DFT results

When Cs2SnBr4I2 (space group I4/mmm) is calculated with PET-OMAD-S (machine-learned potential), the volume of the conventional unit cell (Z = 2) is 680.8 Å³ and the volume per atom is 37.82 Å³.
We ran DFT (LDA) on Ti3InN (space group Pm-3m) and found that its cell volume V (Z = 1) is 69.72 Å³.
When NbSi5C3Ge3 (space group P3m1, No. 156) is calculated with DFT (PBE), the unit cell volume (Z = 1) is 192.6 Å³ and the volume per atom is 16.05 Å³.
We ran DFT (r2SCAN) on Rh3Ni (space group P-6m2, No. 187) and found that its unit cell volume is 52.39 Å³ and its number of atoms in the cell is 4.
We ran DFT (r2SCAN) on Be11C4N2 (space group P63mc, No. 186) and found that its volume of the conventional unit cell (Z = 2) is 231.5 Å³ and its volume per atom is 6.810 Å³.
When Ag3AuCu2Sn2 (space group Pm, No. 6) is calculated with DFT (PBEsol), the unit cell volume is 135.6 Å³ and the number of formula units Z is 1.
We ran PET-OMAD-S (machine-learned potential) on ZrTa2N3 (space group P-3m1, No. 164) and found that its unit cell volume is 65.13 Å³, its number of atoms in the cell is 6 and its volume per atom is 10.86 Å³.
When Ag2TeI4 (space group I4/m, No. 87) is calculated with DFT (PBEsol), the conventional cell volume is 484.8 Å³, the number of atoms in the cell is 14 and the volume per atom is 34.63 Å³.